When Mo3Ta2C2N3 (P3m1) is calculated with r2SCAN, the cell volume V is 105.5 Å³ and the number of formula units Z is 1. When HfRb2Cl4Br2 (I4/m) is calculated with PET-OMAD-S (machine-learned potential), the volume of the unit cell (Z = 2) is 549.5 Å³. When Cu8GeS6 (Pna2_1) is calculated with r2SCAN, the unit cell volume is 973.8 Å³ and the number of atoms in the cell is 60. We ran r2SCAN+SOC on NaLi2LaP2 (P-3m1) and found that its unit cell volume is 115.1 Å³, its number of atoms in the cell is 6 and its volume per atom is 19.18 Å³. When TiSnSSe3 (Pm) is calculated with rev-vdW-DF2, the unit cell volume is 145.8 Å³, the number of formula units Z is 1 and the volume per atom is 24.30 Å³. When ZnHg3Se2Te2 (R3m) is calculated with PET-OMat-S (machine-learned potential), the unit cell volume (hexagonal axes) is 767.9 Å³ and the number of formula units Z is 3. When Mn4CrF10 (R-3m) is calculated with r2SCAN+U, the volume of the conventional unit cell (hexagonal axes, Z = 3) is 520.6 Å³. When Ta3MoW4 (Cmmm) is calculated with r2SCAN+D3(BJ)-ATM, the conventional cell volume (16 atoms) is 262.4 Å³. We ran LDA on BaMg3O4 (Pm-3m) and found that its unit-cell volume is 106.2 Å³ and its number of formula units Z is 1. We ran optB88-vdW on InScLiCa (F-43m) and found that its cell volume is 395.4 Å³ and its number of atoms in the cell is 16. We ran r2SCAN on Cu2TiP (I4_1/amd) and found that its unit cell volume (32 atoms) is 406.7 Å³ and its volume per atom is 12.71 Å³. When In4BAs4Sb (R3m) is calculated with PBEsol, the unit cell volume (hexagonal axes, 30 atoms) is 795.6 Å³. When ScPSe (I4/mmm) is calculated with PET-OMat-S (machine-learned potential), the unit cell volume (12 atoms) is 220.0 Å³. We ran PET-MAD-S 1.6 (machine-learned potential) on CdAu2GeS4 (I-42m) and found that its cell volume V is 360.1 Å³, its number of atoms in the cell is 16 and its volume per atom is 22.51 Å³. We ran PET-MAD-S 1.6 (machine-learned potential) on MoW2N3 (P3m1) and found that its unit-cell volume is 142.1 Å³ and its number of atoms in the cell is 12. When MnTi2Sc (I4/mmm) is calculated with r2SCAN, the unit cell volume (16 atoms) is 297.3 Å³ and the volume per atom is 18.58 Å³. We ran r2SCAN on GdSr2NaTe4 (R-3m) and found that its unit-cell volume (hexagonal axes) is 859.0 Å³ and its number of formula units Z is 3. When Sn4CdSSe4 (Imm2) is calculated with PBE, the unit cell volume is 556.2 Å³ and the number of formula units Z is 2. We ran r2SCAN on VLuO4 (Cmcm) and found that its unit-cell volume (Z = 4) is 343.0 Å³. We ran r2SCAN on BiScLi (F-43m) and found that its unit-cell volume is 264.4 Å³ and its number of atoms in the cell is 12. When C (Fd-3m) is calculated with r2SCAN+rVV10, the unit cell volume is 45.04 Å³ and the number of atoms in the cell is 8. We ran HSE06+D3 on hexagonal Ge2Sb2Te5 (P-3m1) and found that its cell volume V is 263.8 Å³, its number of formula units Z is 1 and its volume per atom is 29.31 Å³. We ran MACE-MPA-0 (machine-learned potential) on Si3Ge5 (R3m) and found that its unit cell volume (hexagonal axes) is 532.9 Å³ and its number of atoms in the cell is 24. When Fe9AlZn2 (P-3m1) is calculated with PBEsol, the cell volume V is 138.4 Å³ and the number of formula units Z is 1. We ran PBEsol on Al2AcSi2 (P-3m1) and found that its unit-cell volume (5 atoms) is 112.3 Å³ and its volume per atom is 22.46 Å³. When AlB2P3 (P3m1) is calculated with HSE06, the unit cell volume is 85.92 Å³ and the number of atoms in the cell is 6. When T2-MgAl2C2 (P-3m1) is calculated with r2SCAN+rVV10, the unit cell volume is 56.75 Å³ and the number of atoms in the cell is 5. We ran TM on RhYLiAs (F-43m) and found that its unit-cell volume is 257.4 Å³ and its number of formula units Z is 4. We ran r2SCAN on Ru2VGe (Fm-3m) and found that its conventional cell volume (Z = 4) is 214.2 Å³. When Ga3N2Sb (P3m1) is calculated with PET-OMat-S (machine-learned potential), the unit cell volume (6 atoms) is 100.7 Å³. When Sr2MgN2 (Ibam) is calculated with r2SCAN, the conventional cell volume is 341.0 Å³, the number of formula units Z is 4 and the volume per atom is 17.05 Å³. When Na6Si3OS8 (P2_1/c) is calculated with PBE, the unit cell volume is 1646 Å³ and the number of formula units Z is 4.